According to HSE06+SOC, p-type conduction in monoclinic CdCu$_2$GeSTe$_3$ in Cm has a max. power factor/τ (T = 300 K) of 6.5 ×10¹⁰ W/(m K² s), a max. power factor/τ (T = 600 K) of 24 ×10¹⁰ W/(m K² s) and a max. power factor/τ (T = 900 K) of 45 ×10¹⁰ W/(m K² s).
At the r2SCAN level, LiSc2VB4N2 in R-3m shows a calculated band gap of 0.00 eV.